PtAuGa2 (Pmc21) | HSE | volume of the conventional unit cell (Z = 2): 134.1 Å³
fcc copper | GGA-PBE | volume of the conventional unit cell: 47.39 Å³ | number of atoms in the cell: 4
As2 La4 Se1 Te1 (P2/m, No. 10) | r2SCAN+rVV10 | volume of the conventional unit cell: 241.4 Å³ | number of atoms in the cell: 8
C1 In3 N3 Si1 (Pm, No. 6) | GGA-PBEsol | volume of the conventional unit cell (Z = 1): 110.3 Å³
SnSeTe (C2) | PBEsol+D3 | volume of the conventional unit cell: 360.1 Å³ | number of atoms in the cell: 12 | volume per atom: 30.00 Å³
Al1 Ga2 N4 Sc1 (P-42m, No. 111) | revTPSS | volume of the conventional unit cell: 96.17 Å³ | number of formula units Z: 1
Al5 Pt3 Ti1 (Imm2, No. 44) | r²SCAN | volume of the conventional unit cell: 313.9 Å³ | number of atoms in the cell: 18
transjordanite (dinickel phosphide) | r²SCAN | volume of the conventional unit cell: 98.00 Å³ | number of atoms in the cell: 9
Al1 In1 Mg1 Te4 (I-4, No. 82) | PET-OMAD-S (machine-learned potential) | volume of the conventional unit cell: 457.7 Å³ | number of formula units Z: 2 | volume per atom: 32.69 Å³
Ge1 Hf1 Ir1 (Pnma, No. 62) | r²SCAN | volume of the conventional unit cell: 197.2 Å³ | number of atoms in the cell: 12
AlB2-type titanium diboride (P6/mmm, No. 191) | r2SCAN+rVV10 | volume of the conventional unit cell (Z = 1): 25.52 Å³
Cu2 Ga1 Ti1 (P63/mmc, No. 194) | HSE | volume of the conventional unit cell (8 atoms): 111.6 Å³
WMo3N4 (P-6m2) | MACE-MPA-0 (machine-learned potential) | volume of the conventional unit cell: 79.51 Å³ | number of atoms in the cell: 8
Ge6TeSeS4 (Cm) | rev-vdW-DF2 | volume of the conventional unit cell (Z = 2): 559.0 Å³ | volume per atom: 23.29 Å³
Ca1 Cl6 Cs2 Cu1 (I4/mmm, No. 139) | r2SCAN+rVV10 | volume of the conventional unit cell (20 atoms): 545.2 Å³
Cd2HgMgSSe3 (Pm) | HSE | volume of the conventional unit cell: 220.0 Å³ | number of atoms in the cell: 8 | volume per atom: 27.50 Å³
Ca2IrGaO6 (C2/m) | OFR2 | volume of the conventional unit cell (Z = 2): 225.1 Å³
Ba3VO5 (I4/mcm) | r²SCAN | volume of the conventional unit cell: 627.6 Å³ | number of atoms in the cell: 36
titanium orthosilicate (P63mc, No. 186) | rigid-ion Morse (force field) | volume of the conventional unit cell: 240.2 Å³ | number of formula units Z: 2
Mo6Ni6C (Fd-3m) | r²SCAN | volume of the conventional unit cell: 1270 Å³ | number of formula units Z: 8
CoI3 (C2/m) | rev-vdW-DF2 | volume of the conventional unit cell: 487.4 Å³ | number of formula units Z: 4 | volume per atom: 30.46 Å³
Al1 Ce4 O16 Si3 (P-4m2, No. 115) | r²SCAN | volume of the conventional unit cell: 308.4 Å³ | number of formula units Z: 1 | volume per atom: 12.85 Å³
BaSrCd4In2Ga2 (Amm2) | r²SCAN | volume of the conventional unit cell (20 atoms): 524.5 Å³
In4 Pd1 Zr5 (P4/mmm, No. 123) | r²SCAN | volume of the conventional unit cell: 211.9 Å³ | number of atoms in the cell: 10
Mo2Co3Si (P63/mmc) | r²SCAN | volume of the conventional unit cell (Z = 2): 141.8 Å³
Ge4 Ir3 Pt1 (Pm, No. 6) | GGA-PBE | volume of the conventional unit cell (Z = 1): 130.1 Å³
Cd1 Cs2 H4 (I4/mmm, No. 139) | TPSS | volume of the conventional unit cell: 290.0 Å³ | number of atoms in the cell: 14 | volume per atom: 20.71 Å³
Hg3 Se2 Te2 Zn1 (P3m1, No. 156) | MACE-MPA-0+D3(BJ) (machine-learned potential) | volume of the conventional unit cell: 245.8 Å³ | number of formula units Z: 1
Mg1 S2 Sr1 (Pmmn, No. 59) | r²SCAN | volume of the conventional unit cell: 186.6 Å³ | number of formula units Z: 2
K4AgAuSbAs (Cm) | GGA-PBEsol | volume of the conventional unit cell (Z = 2): 494.8 Å³ | volume per atom: 30.92 Å³
NiAs-type magnesium sulfide (P63/mmc, No. 194) | r²SCAN | volume of the conventional unit cell: 70.75 Å³ | number of formula units Z: 2
matlockite-type barium fluorochloride | LDA | volume of the conventional unit cell: 129.1 Å³ | number of atoms in the cell: 6 | volume per atom: 21.52 Å³